Computed values

At the r²SCAN level, the vanadium ruthenium silicide VRuSi [#216] shows an elastic Debye temperature of 306.8 K.
According to GGA-PBEsol, RuCuAl2 intermetallic [#123] has an elastic Debye temperature of 510.2 K.
At the GGA-PBEsol level, AuCuSn2 intermetallic [#164] shows an elastic Debye temperature of 217.5 K.
According to GGA-PBEsol, L10 PdCd has an elastic Debye temperature of 268.8 K.